DFT results

Within AM05, La2Zn2AsSbO2 (P4mm) (+0.8% biaxial strain in the (001) plane) is found to have a strain energy of 1.035 meV per atom and an average in-plane stress (tensile positive) of 1.161 GPa.

Within PET-OMAD-S (machine-learned potential), Ta2NbWRu2 (Cmmm) (+3% uniaxial strain along [001]) is found to have a strain energy of 9.031 meV per atom and a stress along the uniaxial loading direction (positive for tension) of 6.152 GPa.